DFT results

Within r2SCAN meta-GGA, Ga on Sn's site next to Na on Sn's site in alpha-SnO in P4/nmm is found to have a transition level above valence band (0/-2) of 0.19 eV. A B substitutional on C (BC) in wurtzite SiC was studied in r2SCAN with HSE06 band edges, where its transition level above valence band (0/-1) equals 0.82 eV and its transition level below conduction band (0/-1) equals 2.34 eV. Experiment gives SiC (6H, P63mc) a defect level above the valence band of 700 meV (for B, acceptor) and a defect level above the valence band of 723 meV (for B, acceptor, cubic site c1). Al on Zn's site in Sr2ZnO3 in Pnma was studied in r2SCAN with HSE06 band edges, where its transition level above valence band (+1/0) equals 4.27 eV and its transition level below conduction band (+1/0) equals 0.03 eV. Within HSE06 hybrid DFT, P on Ge's site next to a vacancy of Ge in α-quartz GeO2 in P3121 (remark: the host may rearrange around P_Ge–v_Ge(+1); the host may rearrange around P_Ge–v_Ge(0); P_Ge–v_Ge can rearrange into a lower defect) is found to have a transition level above valence band (+1/0) of 2.94 eV and a transition level below conduction band (+1/0) of 2.53 eV. A Cr substitutional on Mg (CrMg) in alpha-MgAgSb was studied in HSE06 hybrid DFT, where its transition level above valence band (0/-1) equals 0.28 eV and its transition level below conduction band (0/-1) equals 0.02 eV. A Ni substitutional on In (NiIn) in La3InO6 in Cmc2_1, orthorhombic was studied in r2SCAN with HSE06 band edges, where its transition level above valence band (+2/+1) equals 0.62 eV, its transition level below conduction band (+2/+1) equals 3.66 eV, its transition level above valence band (-1/-2) equals 3.35 eV, its transition level below conduction band (-1/-2) equals 0.92 eV and its transition level above valence band (-2/-3) equals 4.23 eV. Within HSE06 hybrid DFT, a Se-on-Bi antisite (SeBi) in YBiSe3 in P2_1/m, monoclinic is found to have a transition level above valence band (+1/0) of 0.85 eV, a transition level below conduction band (+1/0) of 1.07 eV, a transition level above valence band (0/-1) of 0.86 eV, a transition level below conduction band (0/-1) of 1.06 eV, a transition level above valence band (-1/-3) of 1.23 eV and a transition level below conduction band (-1/-3) of 0.69 eV. A B substitutional on Ge (BGe) in Al2GeSe in I-42d, tetragonal was studied in HSE06 hybrid DFT, where its transition level above valence band (0/-1) equals 0.05 eV and its transition level below conduction band (0/-1) equals 1.76 eV. Within r2SCAN with HSE06 band edges, a N substitutional on O (NO) in double perovskite Ba2InTaO6 is found to have a transition level above valence band (0/-1) of 1.95 eV and a transition level below conduction band (0/-1) of 3.93 eV. Within r2SCAN with HSE06 band edges, interstitial H in Cu2BeSiS4 in I-42m is found to have a transition level above valence band (+1/-1) of 1.04 eV and a transition level below conduction band (+1/-1) of 1.67 eV. Within HSE06 hybrid DFT, a Cd interstitial (Cd_{i}) in CdBe2Se3 in Fdd2, orthorhombic is found to have a transition level above valence band (+2/+1) of 1.82 eV, a transition level below conduction band (+2/+1) of 1.52 eV, a transition level above valence band (+1/0) of 2.18 eV, a transition level below conduction band (+1/0) of 1.16 eV, a transition level above valence band (0/-1) of 2.98 eV and a transition level below conduction band (0/-1) of 0.36 eV. Within HSE06 hybrid DFT, O vacancy in MgHf2O5 in Cmcm (site 8f at 0 0.05 0.11) (remark: further charges may be stable) is found to have a transition level above valence band (+2/+1) of 3.71 eV, a transition level below conduction band (+2/+1) of 2.74 eV, a transition level above valence band (+1/0) of 4.35 eV, a transition level below conduction band (+1/0) of 2.10 eV, a transition level above valence band (0/-1) of 5.94 eV and a transition level below conduction band (0/-1) of 0.51 eV. A missing O atom (VO) in Ba2Sn3O8 in C2/m, monoclinic (8j site at (0.09, 0.22, 0.89)) was studied in DD-RSH-CAM (remark: further charges may be stable), where its transition level above valence band (+2/0) equals 3.64 eV and its transition level below conduction band (+2/0) equals 1.88 eV. N on S's site in Zn2SeS in R3m was studied in HSE06 hybrid DFT, where its transition level above valence band (0/-1) equals 0.10 eV and its transition level below conduction band (0/-1) equals 2.51 eV. Within r2SCAN+rVV10 with HSE06 band edges, H in an interstitial position (H_{i}) in GeSb2Te4 in R3m, rhombohedral (remark: further charges may be stable) is found to have a transition level above valence band (+1/-1) of 0.05 eV and a transition level below conduction band (+1/-1) of 0.35 eV. Fe<sub>In</sub> in In<sub>0.1429</sub>Ga<sub>0.1429</sub>Zn<sub>0.1429</sub>O<sub>0.5714</sub> glass (mean of the individual site values) was studied in HSE06 hybrid DFT (remark: this method failed its lab check; a learned potential made the glass; often metastable), where its transition level above valence band (0/-1) equals 3.03 eV and its transition level below conduction band (0/-1) equals -0.34 eV. A N substitutional on Te (NTe) in Cu2CdGeTeS3 in Cm, monoclinic was studied in r2SCAN with HSE06 band edges, where its transition level above valence band (0/-1) equals 0.05 eV and its transition level below conduction band (0/-1) equals 1.15 eV. Within r2SCAN+rVV10 with HSE06 band edges, a F substitutional on S (FS) in ordered GeSe0.5S0.5 in Pmc2_1, orthorhombic is found to have a transition level above valence band (+1/-1) of 0.84 eV and a transition level below conduction band (+1/-1) of 0.71 eV. Within r2SCAN+rVV10 with HSE06 band edges, C on N's site in Zn(N3)2 in P21/c (site 4e at 0.41 0.57 0.82) is found to have a transition level above valence band (0/-1) of 1.51 eV and a transition level below conduction band (0/-1) of 3.39 eV. A Zr substitutional on La (ZrLa) in LaCuOS in P4/nmm, tetragonal was studied in HSE06 hybrid DFT, where its transition level above valence band (+1/0) equals 1.61 eV, its transition level below conduction band (+1/0) equals 1.28 eV, its transition level above valence band (0/-1) equals 2.02 eV and its transition level below conduction band (0/-1) equals 0.88 eV. Within r2SCAN with HSE06 band edges, a Lu interstitial (Lu_{i}) in RbLuO2 in R-3m, rhombohedral (remark: further charges may be stable) is found to have a transition level above valence band (+3/+1) of 3.28 eV and a transition level below conduction band (+3/+1) of 1.74 eV. A Si substitutional on Hf adjacent to a La substitutional on Hf (SiHf–LaHf) in ordered Hf0.5Zr0.5O2 in Pc, monoclinic (alloy with ordered site occupancy) was studied in HSE06 hybrid DFT (remark: La_Hf–Si_Hf(-1) can rearrange into a lower defect), where its transition level above valence band (0/-1) equals 1.13 eV and its transition level below conduction band (0/-1) equals 4.45 eV. Within HSE06 hybrid DFT, Al on Ti's site in CaSc2TiO6 in R3 (remark: further charges may be stable) is found to have a transition level above valence band (+1/-1) of 0.91 eV and a transition level below conduction band (+1/-1) of 4.30 eV. A Fe substitutional on Ca (FeCa) in Sr2CaO3 in P-3m1, trigonal was studied in r2SCAN with HSE06 band edges, where its transition level above valence band (0/-1) equals 4.21 eV and its transition level below conduction band (0/-1) equals 0.66 eV.